Calculated properties

Crystal; Space group; System; Method; Remark; Cleavage energy [J/m²]
Sb2Te3; R-3m; sheet, 1 layer; PBE+D3(BJ); -; 0.48
orthorhombic Bi2Se3; -; ultrathin sheet, 1 layer; PET-OMAD-S+D3(BJ) (machine-learned potential); doubtful: it relaxed to a cell whose proportions differ from the given one's by over 8%; 0.94
orthorhombic V2O5; Pmmn; ultrathin sheet, 1 layer; r2SCAN+D3(BJ); -; 0.47
trigonal WSSe; P-3m1; ultrathin sheet, 1 layer; PET-OMat-S+D3(BJ) (machine-learned potential); -; 0.55
hexagonal BN; P-6m2; ultrathin sheet, 3 layers; DFT (LDA); -; 0.16
1T-SnSSe; -; ultrathin sheet, 3 layers; PET-OMat-S+D3(BJ) (machine-learned potential); -; 0.36
monoclinic Sn3GeSe4; Cm; ultrathin sheet, 2 layers; rev-vdW-DF2; -; 0.53
trigonal Ga2SeS; P3m1; ultrathin sheet, 1 layer; PBE+D3(BJ); -; 0.30
orthorhombic AgNO2; Imm2; ultrathin sheet, 1 layer; rVV10; -; 0.57
rhombohedral Bi2S3; R-3m; ultrathin sheet, 1 layer; PBE+D3(BJ); -; 0.35
rhombohedral Bi2Te3; R-3m; ultrathin sheet, 2 layers; MACE-MPA-0+D3(BJ) (machine-learned potential); -; 0.48
orthorhombic PAsO4; Pnma; ultrathin sheet, 1 layer; SevenNet-l3i5+D3(BJ) (machine-learned potential); -; 0.81
GeS2; P42/nmc; sheet, 4 layers; PET-OMat-S+D3(BJ) (machine-learned potential); -; 0.34
monoclinic ZrPtS2Se2; Pm; ultrathin sheet, 2 layers; r2SCAN+D3(BJ); -; 0.40
orthorhombic PdS2; Pbca; ultrathin sheet, 1 layer; rev-vdW-DF2; -; 0.42
trigonal TiSSe; P3m1; ultrathin sheet, 4 layers; DFT (LDA); -; 0.37
monoclinic Bi3SbTe6; Pm; ultrathin sheet, 2 layers; PBE+D3(BJ); -; 0.43
tetragonal LaOI; P4/nmm; ultrathin sheet, 2 layers; DFT (LDA); -; 0.16
monoclinic GeP; -; ultrathin sheet, 2 layers; r2SCAN+D3(BJ); -; 0.36
monoclinic W2SSe3; C2/m; ultrathin sheet, 2 layers; r2SCAN+D3(BJ); -; 0.47
orthorhombic WMoTe4; Pmn21; ultrathin sheet, 1 layer; PBE+D3(BJ); -; 0.57
WMoS2Se2; Cm; sheet, 3 layers; PBE+D3(BJ); -; 0.65
monoclinic MoSTe; Cm; ultrathin sheet, 3 layers; rVV10; -; 0.46
WMoSe3Te; Pmn21; sheet, 2 layers; PET-OMat-S+D3(BJ) (machine-learned potential); -; 0.59